Task: estimate the r2SCAN with HSE06 band edges result for Bi2CaHfO6 in R3, no. 146.
Answer: p-type pinning level above the valence band edge 1.51 eV and depth of the n-type pinning level below E_C 1.90 eV

Task: estimate the r2SCAN with HSE06 band edges result for Ag2CdGa2S8Zn3 in P1, no. 1.
Answer: p-type pinning level above the valence band edge 0.68 eV and depth of the n-type pinning level below E_C 0.71 eV

Task: estimate the r2SCAN+rVV10 with HSE06 band edges result for β-GaS.
Answer: p-type pinning level above the valence band edge -0.05 eV and depth of the n-type pinning level below E_C -0.26 eV

Task: estimate the r2SCAN+rVV10 with HSE06 band edges result for Ag2AlInTe4 in I-4, no. 82.
Answer: p-type pinning level above the valence band edge -0.05 eV and depth of the n-type pinning level below E_C 0.59 eV

Task: estimate the r2SCAN+rVV10 with HSE06 band edges result for MgSb2Sr2 in Cmc21, no. 36.
Answer: p-type pinning level above the valence band edge 0.12 eV and depth of the n-type pinning level below E_C -0.33 eV

Q: What does r2SCAN+rVV10 with HSE06 band edges give for S3Sb2 in C2/m, no. 12?
A: The p-type pinning level above the valence band edge is 0.40 eV and the depth of the n-type pinning level below E_C is 0.49 eV.

Q: What does r2SCAN with HSE06 band edges give for CuGePS in R3m, no. 160?
A: The p-type pinning level above the valence band edge is -0.67 eV and the depth of the n-type pinning level below E_C is -0.28 eV.

Q: What does r2SCAN with HSE06 band edges give for CdCu4S8Sn2Zn in P-42m, no. 111?
A: The p-type pinning level above the valence band edge is 0.25 eV and the depth of the n-type pinning level below E_C is 0.39 eV.